ZB GaAs, (H_i + v_As) complex
functional: r²SCAN
remark: v_As–H_i can rearrange into a lower defect; v_As can rearrange into a lower defect
E_bind ((v_As-H_i) (q = +2) formed from v_As (q = +1) + H_i (q = +1), energy cost of separating the pair): 1.43 eV
E_bind ((v_As-H_i) (q = 0) formed from v_As (q = -1) + H_i (q = +1), energy cost of separating the pair): 1.87 eV

monoclinic HfO2 [P21/c, monoclinic], (Sn_Hf + Ca_Hf) complex
functional: r²SCAN
remark: the host may rearrange around Ca_Hf–Sn_Hf(0); the host may rearrange around Ca_Hf(0)
E_bind ((Ca_Hf-Sn_Hf) (q = 0) formed from Ca_Hf (q = 0) + Sn_Hf (q = 0), energy cost of separating the pair): 0.29 eV